Calculated properties

compound, symmetry, theory, remark, calculated G0W0 band gap [eV]
Dy3TaO7, C2221, G0W0@r²SCAN, 4f levels left out, 5.74